| formula | symmetry | functional | remark | result |
|---|---|---|---|---|
| IrTi7 | Fm-3m, No. 225 | PBEsol | - | enthalpy of formation -0.12 eV atom⁻¹ |
| melt-quenched amorphous SiMgOx (Si:Mg = 56:44) | - | r²SCAN+rVV10 | a learned potential made the glass | κ_min (Cahill-Pohl, 300 K) 1.2 W/m·K; high-temperature minimum thermal conductivity (Cahill model) 1.5 W/m·K; longitudinal acoustic velocity 6.59 km/s; transverse sound velocity vt 3.66 km/s |
| RbTlUBr6 | P-31c, No. 163 | r²SCAN+U | - | n-type DOS effective mass 15 m0; effective density of states in the conduction band at 300 K 1.5e+21 cm^-3; gap to the next-higher conduction band in the same spin channel 0.00 eV; energy separation to the opposite-spin conduction band minimum 0.98 eV; hole mass 6.4 m0; m*_DOS,h 3.8 m0 |
| YbRe2 | P6_3/mmc, No. 194 | r2SCAN | - | mean atomic volume 18.0 Å³/atom |